Computed values

formula & space group & system & theory & remark & result \\
\hline
W & Pm-3n & +1.5% biaxial strain in the (001) plane & GGA-PBEsol & - & lowest zone-center optical phonon frequency (negative if imaginary) 94.24 cm-1 \\
Y$_5$AgSe$_8$ & F-43m, #216 & - & r2SCAN+rVV10 & - & constant-volume specific heat (Cv, 298 K) 0.283 J/(g K) \\
Cs$_2$Al$_2$P$_2$S & C2/m, #12 & (001) in-plane biaxial strain of +1% & HSE06 hybrid DFT & - & calculated band gap E$_g$ 2.60 eV \\
Na$_2$TiF$_6$ & P321, #150 & - & r2SCAN meta-GGA & signs depend on the cell's orientation & linear EO (Pockels) coefficient r$_{41}$ 0.23 pm/V; linear EO (Pockels) coefficient r$_{11}$ 0.07 pm/V \\
Au$_3$VSe$_4$ & P-43m, #215 & - & r2SCAN+rVV10 & - & energy above the hull (EAH) 159 meV per atom; cohesive energy E$_c$ 3.61 eV per atom; crystal density 7.54 g/cm3; formation enthalpy with spin-orbit coupling -0.217 eV per atom \\
MgCd$_4$Se$_2$Te$_3$(010) surface & Cm, #8 & 4.5 Å thick film & r2SCAN+rVV10 & - & surface ionization potential (IP) 5.91 eV \\
La$_3$OsO$_8$ & P-1, #2 & - & r2SCAN meta-GGA & - & O 2p orbital occupancy per atom 4.7; occupied O 2p band centre relative to the VBM -3.07 eV \\
Tm$_2$Ni$_2$In & P4/mbm, #127 & - & r2SCAN meta-GGA & - & crystal density 10.02 g/cm3; signed distance to the hull of all other phases (positive above) 30 meV per atom; density of states at the Fermi level 0.55 per eV per atom \\
BaPbSi$_2$O$_6$ & Cmcm, #63 & - & r2SCAN meta-GGA & - & electric field gradient (EFG) V$_{zz}$ at barium nuclei -9.68 ×10²¹ V/m²; Ba quadrupolar asymmetry parameter η$_Q$ 0.08; magnitude of e²qQ/h at the Ba site 55.3 MHz; max. NQR freq. (Ba) 27.7 MHz; electric field gradient (EFG) V$_{zz}$ at lead nuclei -10.4 ×10²¹ V/m²; Pb quadrupolar asymmetry parameter η$_Q$ 0.03 \\
Ga$_3$Al$_3$Te$_2$SeS$_3$ & P31m, #157 & - & r2SCAN+D3(BJ) & - & electron effective mass 0.52 m0 \\
LuNi$_6$Se$_8$ & Fm-3m, #225 & - & r2SCAN meta-GGA & - & calculated band gap E$_g$ 0.00 eV \\
LaPdGe$_3$ & I4mm, #107 & - & r2SCAN meta-GGA & - & bulk resistivity times mean free path along the axis where the product is largest 44.2 ×10⁻¹⁶ Ω m² \\
I4/mmm KAgO(110) on Cmcm InPO4(010) & - & - & r2SCAN+rVV10 & - & work of separation 0.49 J/m2; shortest film–substrate distance 2.71 Å; interface dipole (ID) -2.40 eV \\
rhombohedral Sb$_2$Te$_3$(0001)/B1 MgO(100) & - & - & r2SCAN+rVV10 with HSE06 band edges & - & VBO (film − the substrate) 1.59 eV; CBO (film − the substrate) -4.89 eV \\
CaTeO$_4$ & Pbcn, #60 & free carriers (electrons) & HSE06 + SOC & - & Seebeck coefficient (1e+18 cm⁻³ doping, 600 K) -510 μV K⁻¹; Seebeck coefficient (1e+19 cm⁻³ doping, 600 K) -314 μV K⁻¹; Seebeck coefficient (1e+20 cm⁻³ doping, 600 K) -138 μV K⁻¹; Seebeck coefficient (1e+21 cm⁻³ doping, 600 K) -36 μV K⁻¹ \\
I$_2$Br & C2, #5 & uniaxially strained by +3% along [010] & DFT-LDA & - & strain energy E$_s$ 0.152 meV per atom; uniaxial stress σ (positive in tension) 0.087 GPa \\
Ba11SrLu23AgO48 & P1 & - & HSE06 hybrid DFT & - & calculated SOC-corrected band gap 1.52 eV \\
MgCu$_2$SiSe$_3$Te & Cm, #8 & - & r2SCAN meta-GGA & without LO-TO splitting & maximum zone-center phonon frequency (no LO-TO splitting) 395 cm-1 \\
AgFeS$_2$O$_8$ & C2/m, #12 & - & r2SCAN+rVV10 & not the ground state & maximum site-projected spin moment 4.078 μB \\
CoNi$_3$Rh$_3$ & P6$_3$/m, #176 & - & r2SCAN + SOC & - & μ₀M_spin 1.08 T \\
Fe$_2$SnGe & P6/mmm, #191 & - & r2SCAN meta-GGA & - & average volume per atom 16.7 Å^3/atom \\
Rb$_2$PtF$_6$ & P-3m1, #164 & - & r2SCAN + SOC & - & r2SCAN+SOC band gap 3.02 eV \\
Sc$_3$Pd$_2$Al$_9$ & Immm, #71 & - & r2SCAN meta-GGA & - & hyperbolic window width 0.00 eV; mean imaginary dielectric constant ε₂ due to interband transitions at wavelengths of 800 to 2500 nm 40 \\
glassy hafnium-oxygen (33.3 at.% Hf and 66.7 at.% O) & - & Pt at an interstitial site (Pt$_{\mathrm{i}}$), averaged over sites & HSE06 hybrid DFT & this method missed its lab check; a learned potential made the glass & -1 → 0 charge transition level above the valence band top, atoms fixed in the relaxed structure of charge state -1 2.58 eV; E$_c$ − E$_{vert}$(-1→0) 3.04 eV \\